Computed values

PBEsol+DMFT predicts that Rh3Co (P63/mmc) has an electronic specific heat coefficient of 31.188 mJ/(mol K²).

PBEsol+DMFT gives 1T-VS2 (P-3m1) (at 6 GPa) an electronic specific heat coefficient of 6.348 mJ/(mol K²).

PBEsol+DMFT gives VGa4 (Im-3m) an electronic specific heat coefficient of 12.575 mJ/(mol K²).

PBEsol+DMFT predicts that tetragonal Fe<sub>2</sub>CrCSn (P4/mmm) (-3% uniaxial deformation along [001]) has an electronic specific heat coefficient of 85.75 mJ/(mol K²).

PBEsol+DMFT predicts that tetragonal Zr<sub>2</sub>TiPt intermetallic (P4/mmm) (in the Zr<sub>2</sub>TiNi lattice) has an electronic specific heat coefficient of 9.936 mJ/(mol K²).

PBEsol+DMFT gives tetragonal MgTaPdAu intermetallic (P4mm) an electronic specific heat coefficient of 5.596 mJ/(mol K²).

PBEsol+DMFT gives tetragonal silver copper aluminum selenide Ag<sub>2</sub>CuAlSe<sub>4</sub> (I-4) (+1.2% uniaxial deformation along [001]) an electronic specific heat coefficient of 18.152 mJ/(mol K²).

PBEsol+DMFT predicts that Ir12Co2Ru (I4/m) has an electronic specific heat coefficient of 51.36 mJ/(mol K²).

PBEsol+DMFT gives SrYRu2Ge2 (P4mm) (on the lattice of SrCaRu2Ge2) an electronic specific heat coefficient of 10.920 mJ/(mol K²).

PBEsol+DMFT gives monoclinic Pd<sub>3</sub>TeS<sub>3</sub>Se<sub>2</sub> (Cm) (in the Pt<sub>3</sub>TeS<sub>3</sub>Se<sub>2</sub> lattice) an electronic specific heat coefficient of 9.522 mJ/(mol K²).

PBEsol+DMFT gives tetragonal zirconium molybdenum nitride ZrMoN (P4/nmm) an electronic specific heat coefficient of 3.078 mJ/(mol K²).

PBEsol+DMFT gives tetragonal NbIrGa<sub>5</sub> intermetallic (P4/mmm) (at 15 GPa) an electronic specific heat coefficient of 8.043 mJ/(mol K²).